- 2H-AgAlO2(10-10) grown on cubic SrZrO3(110): r²SCAN+rVV10 work of separation per unit area 1.02 J/m^2, shortest nearest-neighbor distance across the interface 1.88 angstrom, interface dipole 0.869 eV
- orthorhombic As2SO6(001) grown on hexagonal MoTe2(0001): r²SCAN+rVV10 work of separation per unit area 0.234 J/m^2, shortest nearest-neighbor distance across the interface 3.36 angstrom, interface dipole -0.0120 eV
- monoclinic MgV2O6(10-1) grown on orthorhombic GeS(100): r²SCAN+rVV10 work of separation per unit area 0.47 J/m^2, shortest nearest-neighbor distance across the interface 2.78 angstrom, interface dipole 0.36 eV
- monoclinic LuTaO4(010) grown on monoclinic Nb2O5(111): r²SCAN+rVV10 work of separation per unit area 1.12 J/m^2, shortest nearest-neighbor distance across the interface 1.97 angstrom, interface dipole 0.34 eV
- C2/c Pd5B2(100) on P63mc GaN(11-20): r²SCAN+rVV10 (remark: this method failed a lab check: work of separation) work of separation per unit area 2.30 J/m^2
- film of TiN(001) on YF3(001): r²SCAN+rVV10 (remark: this method failed a lab check: a work of adhesion's change between two substrates) interface separation energy 1.12 J/m^2, work of adhesion (capped at twice the metal surface energy) 1.12 J/m^2, equilibrium contact angle 112 °
- trigonal SnS2(0001) grown on trigonal ZrSe2(0001): r²SCAN+rVV10 work of separation per unit area 0.296 J/m^2, shortest nearest-neighbor distance across the interface 3.75 angstrom, interface dipole -0.00185 eV
- cubic NbRuSb(110) grown on tetragonal HfO2(100): r²SCAN+rVV10 work of separation per unit area 1.91 J/m^2, shortest nearest-neighbor distance across the interface 1.98 angstrom, interface dipole 1.16 eV
- cubic V3Sb(110) grown on cubic AlP(110): r²SCAN+rVV10 (remark: this method failed a lab check: work of separation) work of separation per unit area 3.65 J/m^2
- cubic SiGe(110) grown on cubic SrN2O6(110): r²SCAN+rVV10 work of separation per unit area 0.59 J/m^2, shortest nearest-neighbor distance across the interface 1.75 angstrom
- orthorhombic Ca3GeO(011) grown on hexagonal MoSe2(0001), coincidence cell 2: r²SCAN+rVV10 work of separation per unit area 0.682 J/m^2, shortest nearest-neighbor distance across the interface 2.77 angstrom, interface dipole -0.872 eV
- P-3m1 Ni2In3(01-11) on R-3m GaGeTe(0001): r²SCAN+rVV10 (remark: this method failed a lab check: work of separation) work of separation per unit area 0.44 J/m^2
- R-3c Ti2O3(0001) on Im-3m W(111): r²SCAN+rVV10 work of separation per unit area 2.76 J/m^2, shortest nearest-neighbor distance across the interface 2.05 angstrom, contact potential difference -0.988 eV
- V(110) on Ti2N(111) (anti-rutile structure): r²SCAN+rVV10 interface separation energy 3.94 J/m^2, work of adhesion (capped at twice the metal surface energy) 3.94 J/m^2, equilibrium contact angle 69.7 °, vertical distance across the interface 1.18 angstrom
- F-43m AlSb(100) on I-42d CuInTe2(001), fit 3: r²SCAN+rVV10 work of separation per unit area 2.08 J/m^2, shortest nearest-neighbor distance across the interface 2.53 angstrom, interface dipole -0.361 eV
- Pm-3m BaSnO3(100) on P4/nmm ThOTe(001): r²SCAN+rVV10 work of separation per unit area 0.503 J/m^2, shortest nearest-neighbor distance across the interface 3.13 angstrom, interface dipole 1.03 eV
- Im-3m Li(100) on Pm-3m FeNi3(100): r²SCAN+rVV10 work of separation per unit area 2.50 J/m^2, shortest nearest-neighbor distance across the interface 2.48 angstrom, contact potential difference -1.75 eV
- fcc Au(111) grown on spinel MgIn2S4(100): r²SCAN+rVV10 (remark: this method failed a lab check: work of separation) work of separation per unit area 0.978 J/m^2
- Pnma Bi2S3(100) on F-43m ZnS(110): r²SCAN+rVV10 work of separation per unit area 0.412 J/m^2, shortest nearest-neighbor distance across the interface 2.48 angstrom, interface dipole -0.599 eV
- tetragonal Mo2B(001) grown on orthorhombic La2TiO5(100): r²SCAN+rVV10 (remark: this method failed a lab check: work of separation) work of separation per unit area 2.11 J/m^2
- P63/m Nb3Te4(10-10) on R-3m PtTe(0001): r²SCAN+rVV10 work of separation per unit area 0.958 J/m^2, shortest nearest-neighbor distance across the interface 2.75 angstrom, contact potential difference -1.17 eV
- hexagonal AlN(10-10) grown on cubic Xe(100): r²SCAN+rVV10 work of separation per unit area 0.202 J/m^2, shortest nearest-neighbor distance across the interface 3.59 angstrom, interface dipole 0.437 eV
- orthorhombic GeAsSe(001) grown on tetragonal HgI2(001): r²SCAN+rVV10 work of separation per unit area 0.19 J/m^2, shortest nearest-neighbor distance across the interface 3.73 angstrom, interface dipole -0.09 eV
- P63/mmc BN(0001) on F-43m ZnTe(110): r²SCAN+rVV10 work of separation per unit area 0.22 J/m^2, shortest nearest-neighbor distance across the interface 3.63 angstrom, interface dipole -0.16 eV
- cubic Ca(100) grown on cubic SrO(100), coincidence cell 2: r²SCAN+rVV10 (remark: this method failed a lab check: work of separation) work of separation per unit area 0.478 J/m^2
- orthorhombic GeSe(100) grown on hexagonal Si3N4(10-10): r²SCAN+rVV10 work of separation per unit area 1.41 J/m^2, shortest nearest-neighbor distance across the interface 1.94 angstrom, interface dipole -1.23 eV
- rhombohedral KPrS2(0001) grown on trigonal SrZn2P2(0001): r²SCAN+rVV10 work of separation per unit area 0.33 J/m^2, shortest nearest-neighbor distance across the interface 3.32 angstrom, interface dipole -1.63 eV
- P63/mmc Mg(0001) on R-3c Fe2O3(01-12), fit 3: r²SCAN+rVV10 (remark: this method failed a lab check: work of separation) work of separation per unit area 2.34 J/m^2
- tetragonal KAlF4(001) grown on orthorhombic Ca2Ge(001): r²SCAN+rVV10 work of separation per unit area 0.32 J/m^2, shortest nearest-neighbor distance across the interface 2.36 angstrom, interface dipole -2.87 eV
- P63/mmc WSe2(0001) on P42/mnm FeGa3(111): r²SCAN+rVV10 work of separation per unit area 0.565 J/m^2, shortest nearest-neighbor distance across the interface 2.55 angstrom, interface dipole -0.0111 eV
- P63/mmc Nb2AlC(0001) on Pm-3m KMgF3(100): r²SCAN+rVV10 (remark: this method failed a lab check: work of separation) work of separation per unit area 0.896 J/m^2
- P-3m1 Co2AlSi2(0001) on Fm-3m CdO(100): r²SCAN+rVV10 (remark: this method failed a lab check: work of separation) work of separation per unit area 1.89 J/m^2